{"formula": "intermetallic TaIrNi", "sg": "Imm2, #44", "xc": "GGA-PBEsol", "softest optical mode frequency at q = 0 (negative if unstable) [cm^-1]": 117.4}
{"formula": "intermetallic MgYSn2", "sg": "P4/mmm, #123", "xc": "HSEsol", "softest optical mode frequency at q = 0 (negative if unstable) [cm^-1]": 87.47}
{"formula": "Cd3Hg2S4Te", "sg": "Imm2", "case": "at 2 GPa", "xc": "PET-MAD-S 1.6 (machine-learned potential)", "softest optical mode frequency at q = 0 (negative if unstable) [cm^-1]": 19.55}
{"formula": "strontium magnesium oxide (SrMg2O3)", "sg": "Immm, #71", "xc": "r²SCAN", "softest optical mode frequency at q = 0 (negative if unstable) [cm^-1]": 112.9, "mean clamped-ion dielectric constant": 3.274, "long-wavelength index of refraction (isotropic average)": 1.810}
{"formula": "Ge3Si11", "sg": "R3m, #160", "case": "uniaxial strain ∥ [1-100]: +2.4%", "xc": "r²SCAN", "softest optical mode frequency at q = 0 (negative if unstable) [cm^-1]": 55.56}
{"formula": "intermetallic Sc4Co", "sg": "I4/m, #87", "case": "(100)-plane biaxial strain: +1%, cell clamped out of plane", "xc": "GGA-PBEsol", "softest optical mode frequency at q = 0 (negative if unstable) [cm^-1]": 83.37}
{"formula": "rubidium cesium niobium selenide (Rb2CsNbSe4)", "sg": "I-42m, #121", "xc": "SG4", "softest optical mode frequency at q = 0 (negative if unstable) [cm^-1]": 12.26, "mean clamped-ion dielectric constant": 3.300, "long-wavelength index of refraction (isotropic average)": 1.817, "signed birefringence (n_ε − n_ω)": -0.055}
{"formula": "SiC", "sg": "Imm2", "case": "+0.8% biaxial strain in the (100) plane", "xc": "GGA-PBEsol", "softest optical mode frequency at q = 0 (negative if unstable) [cm^-1]": 248.1, "orientation-averaged phonon thermal conductivity at 300 K [W/(m K)]": 190.3, "Tr(κ_L)/3 at 300 K with zero isotopic mass variance [W/(m K)]": 206.0, "measured": "unstrained SiC (phase not stated): thermal conductivity 5 W/(cm K)"}
{"formula": "intermetallic TaNbFe", "sg": "Imma, #74", "xc": "r²SCAN", "softest optical mode frequency at q = 0 (negative if unstable) [cm^-1]": -34.75}
{"formula": "MgZnSeS", "sg": "P1, #1", "case": "+2.4% biaxial strain parallel to (001)", "xc": "r²SCAN", "softest optical mode frequency at q = 0 (negative if unstable) [cm^-1]": 64.65, "mean clamped-ion dielectric constant": 5.182, "long-wavelength index of refraction (isotropic average)": 2.276}
{"formula": "BiSb3Te6", "sg": "Cm, #8", "xc": "PET-OMAD-S+D3(BJ) (machine-learned potential)", "softest optical mode frequency at q = 0 (negative if unstable) [cm^-1]": 35.64}
{"formula": "intermetallic Sc3Bi2", "sg": "R-3m, #166", "xc": "PET-OMat-S (machine-learned potential)", "softest optical mode frequency at q = 0 (negative if unstable) [cm^-1]": 37.49}
{"formula": "NbPd2", "sg": "Immm", "case": "at 2 GPa", "xc": "HSE", "softest optical mode frequency at q = 0 (negative if unstable) [cm^-1]": 137.8}
{"formula": "chalcopyrite CuInSe2", "sg": "I-42d", "case": "at 4 GPa", "xc": "r²SCAN", "softest optical mode frequency at q = 0 (negative if unstable) [cm^-1]": 50.62, "orientation-averaged phonon thermal conductivity at 300 K [W/(m K)]": 7.248, "lattice thermal conductivity perpendicular to the c axis at 300 K [W/(m K)]": 7.242, "κ_L along the c axis at 300 K [W/(m K)]": 7.261, "Tr(κ_L)/3 at 300 K with zero isotopic mass variance [W/(m K)]": 7.324, "measured": "CuInSe2 (I-42d) at ambient pressure: thermal conductivity 3.7 W/(m K) (298 K), thermal conductivity 0.086 W/(cm K) (273 K); CuInSe2 (chalcopyrite, I-42d) at ambient pressure: thermal conductivity 0.09 W/(cm K)"}
{"formula": "scandium indium aluminum nitride (Sc2InAl2N5)", "sg": "R3m, #160", "xc": "GGA-PBEsol", "softest optical mode frequency at q = 0 (negative if unstable) [cm^-1]": 104.7, "mean clamped-ion dielectric constant": 8.388, "long-wavelength index of refraction (isotropic average)": 2.896}
{"formula": "AgTlGeF6", "sg": "P312, #149", "xc": "BLYP", "softest optical mode frequency at q = 0 (negative if unstable) [cm^-1]": 25.00}